Compound & Space group & Case & Theory & Remark & Result \\
\hline
Zr$_{3}$MnK$_{2}$S$_{8}$ & R3m, #160 & - & r2SCAN+rVV10 & - & occupied S 3p band centre relative to the VBM -2.85 eV \\
Zn5S2Se2Te & R3m & - & r2SCAN & - & lowest zone-center optical phonon frequency (negative if imaginary) 36.30 cm^-1; mean κ$_{lat}$ (T = 300 K) 9.465 W/mK; lattice thermal conductivity κ$_{⊥}$ (normal to c) at room temperature 10.87 W/mK; κ$_{l}$,avg (300 K, no isotope scattering) 9.844 W/mK \\
PuMgCa$_{2}$O$_{6}$ & P2$_{1}$/c, #14 & - & r2SCAN & - & effective valence band density of states (300 K) 1.6e+20 cm^-3; spacing between the uppermost valence band and the next one of like spin 0.00 eV; energy offset to the valence-band maximum of the other spin channel 1.26 eV \\
InZn$_{2}$Au$_{2}$Sr & P$\bar{3}$m1, #164 & - & r2SCAN & - & unscreened intraband plasma energy 6.38 eV; smallest eigenvalue of the unscreened plasma frequency tensor 3.21 eV; energy of the lowest-lying plasmon 10.78 eV; −ε$_{1}$/ε$_{2}$ at 633 nm 0.29; solar absorptance of an opaque sample 30 %; T$_{lum}$ (film thickness 10 nm) 24 % \\
amorphous Si90Al10 oxynitride with 20% N & - & - & r2SCAN+rVV10 & a learned potential made the glass & dielectric constant (electronic part) 2.61; static dielectric constant 5.29 \\
BaIn2Te4 & I422 & - & HSE06 & - & calculated band gap E$_{g}$ 1.5 eV \\
NiRuMoW & Pmm2, #25 & -1.6% uniaxial strain along [010] & PBEsol & - & V/N 14 A^3/atom \\
CsSrTiI6 & P1 & - & HSE06 & - & largest absolute integrated magnetization in any Ti atomic sphere 0.93 Bohr magnetons \\